Computed values

We ran r²SCAN on Rh₄CoGe₂ (001) (No. 123) (slab: large) and found that its ΔE_N* (r2SCAN) is -0.51 eV, its ΔE_O* (r2SCAN) is 0.95 eV and its E_ads(N) − E_ads(O) (r2SCAN) is -1.46 eV.